Formula & Space group & Case & Theory & μ_h (AMSET, 600 K) [cm²/(V s)] & AMSET thermopower at 600 K for 10¹⁹ cm⁻³ hole doping [uV/K] & (S²σ)_max for hole doping (AMSET, T = 600 K) [μW/(cm K²)] \\
\hline
BaAg4Se3 & Cmcm & temperature: 600, carriers: holes, doping: 19 & AMSET, without screening, in r2SCAN with spin-orbit coupling & 14 & 310 & 3.4 \\